| Crystal | Space group | Theory | Tuned share of exact exchange at short range [%] | Spread of the Wannier function that it's tuned on [Å²] |
|---|---|---|---|---|
| CuMg2AlS4 | Pmn21, no. 31 | an optimally tuned hybrid (PBE-based) | 27.1 | 4.47 |
| Ca3MoO6 | R-3, no. 148 | an optimally tuned hybrid (PBE-based) | 21.6 | 1.19 |
| CaZrN2 | R-3m, no. 166 | an optimally tuned hybrid (PBE-based) | 14.6 | 1.99 |
| CuHgSI | Pna21, no. 33 | an optimally tuned hybrid (PBE-based) | 26.4 | 0.75 |